Simulation summary

delta-lanthanum metaborate(010) slab | r2SCAN meta-GGA | E_vac − E_VBM: 6.84 eV
Ca3AsN [Pnma], (121) surface, ending in 4 Ca over Ca, from the bulk band edges | HSE06 hybrid DFT | E_vac − E_VBM: 2.05 eV
ordered Mg₀.₇₅Hg₀.₂₅S(100) slab [P4̄3m, no. 215], top layer Mg (out of MgHg), then 2 S, from the bulk band edges | r2SCAN meta-GGA | E_vac − E_VBM: 5.63 eV
Ag2HgSnS4 [I-42m], (110) surface, ending in half a plane of Ag over S, from the bulk band edges | HSE06 hybrid DFT | E_vac − E_VBM: 6.78 eV
CdCu₂S₃SeSi(010) slab [Cm, no. 8], top layer Cu, then S, from the bulk band edges | HSE06 hybrid DFT | E_vac − E_VBM: 6.28 eV
GeO (germanium monoxide) [Imm2, no. 44], nanosheet, 4-layer stack | DFT-LDA | E_vac − E_VBM: 5.78 eV
cubic perovskite strontium metasilicate(210) slab, top layer half a plane of SrO, then SiO₂, from the bulk band edges | HSE06 hybrid DFT | E_vac − E_VBM: 5.82 eV
Ba₂P₂S₆ (barium hexathiohypodiphosphate) [P2₁/c, no. 14], (010) surface plane, top layer half a plane of S, then half a plane of S and P, from the bulk band edges | HSE06 hybrid DFT | E_vac − E_VBM: 6.85 eV
BaIn₂P₂(0001) slab [P6₃/mmc, no. 194], top layer half a plane of Ba, then P, from the bulk band edges | r2SCAN+rVV10 (remark: The ionisation energy lies outside the usual range, so it may be wrong) | E_vac − E_VBM: 1.17 eV
IrP2 [P21/c], (010) surface, 11.6 Å film | r2SCAN+D3(BJ)-ATM | E_vac − E_VBM: 5.28 eV
K₃SbSe₃(110) slab [P2₁3, no. 198], top layer Se, then K, from the bulk band edges | HSE06 hybrid DFT | E_vac − E_VBM: 5.41 eV
KLaNaNbO₅(100) slab [P4/nmm, no. 129], 8.6 Å thick | GGA-PBEsol | E_vac − E_VBM: 4.29 eV
ordered LiBa₀.₅Sr₀.₅Bi(112̄0) slab [P3̄m1, no. 164], 4.9 Å thick | GGA-PBEsol | E_vac − E_VBM: 3.15 eV
N₆TaTh₂V(010) slab [P2₁/c, no. 14] | r2SCAN meta-GGA | E_vac − E_VBM: 4.99 eV
Al₃NO₃(100) slab [Pnma, no. 62], top layer half a plane of Al₂O₂, then AlON, from the bulk band edges | r2SCAN meta-GGA | E_vac − E_VBM: 5.94 eV
VO2 [I4/m], (100) surface, 10.0 Å film | HSE06 hybrid DFT | E_vac − E_VBM: 6.99 eV
ordered ZnSe₀.₅Te₀.₅(110) slab [I4̄2d, no. 122], 6.2 Å thick | r2SCAN+rVV10 | E_vac − E_VBM: 5.65 eV
2H-silver gallium oxide(213̄0) slab [P6₃/mmc, no. 194], top layer AgO₂, then 2 Ga, from the bulk band edges | r2SCAN meta-GGA | E_vac − E_VBM: 5.48 eV
orthorhombic silicon disulfide(110) slab | r2SCAN+rVV10 | E_vac − E_VBM: 6.47 eV
AlGaSe₃, Sn_Ga in a sheet, 1 in every 6 substituted | HSE06 hybrid DFT | E_vac − E_VBM: 6.21 eV
Mg₄N₁₂P₆Se(211) slab [I4̄3m, no. 217], top layer half a plane of N, then 2 P, from the bulk band edges | HSE06 hybrid DFT | E_vac − E_VBM: 7.91 eV
ordered MoSe₁.₅Te₀.₅, nanosheet | r2SCAN+D3(BJ)-ATM (remark: doubtful) | E_vac − E_VBM: 5.62 eV
MgPb₂S₃(112̄0) slab [P3̄m1, no. 164], 12.0 Å thick | DFT-LDA (remark: doubtful: the cells may differ in a second way, such as a distortion that only some of them made, so their differences needn't come from the stated change) | E_vac − E_VBM: 5.20 eV
CuLa₂ScTe₅(010) slab [Cmc2₁, no. 36], top layer Te, then ScTe, from the bulk band edges | HSE06 hybrid DFT | E_vac − E_VBM: 4.98 eV
mullite-type Al₅BO₉(110) slab, top layer O (out of AlO₂), then AlO (out of AlO₂) and Al, from the bulk band edges | HSE06 hybrid DFT | E_vac − E_VBM: 9.19 eV
ordered CaZr₀.₅Ti₀.₅GeO₅(101̄) slab [P1̄, no. 2], top layer Ca, then O, from the bulk band edges | r2SCAN meta-GGA | E_vac − E_VBM: 6.56 eV
ordered GaAs₀.₅Sb₀.₅(110) slab [Pmn2₁, no. 31], 8.1 Å thick | EV93 | E_vac − E_VBM: 4.39 eV
Ag₂F₅Zn(001) slab [Cc, no. 9], top layer F, then Ag, from the bulk band edges | r2SCAN meta-GGA | E_vac − E_VBM: 7.29 eV
Sr2NF [Fd-3m], (001) surface, 13.2 Å film | GGA-PBEsol | E_vac − E_VBM: 2.56 eV
orthorhombic lanthanum indate(121) slab | r2SCAN meta-GGA | E_vac − E_VBM: 6.01 eV
LaY3O6 [Ia-3], (100) surface, ending in half a plane of O over half a plane of Y, Y, 2 O, half a plane of O and 2 O, from the bulk band edges | HSE06 hybrid DFT | E_vac − E_VBM: 7.07 eV
CdCl2-type nickel iodide(101̄10) slab, top layer I, then Ni, from the bulk band edges | HSE06 hybrid DFT | E_vac − E_VBM: 6.34 eV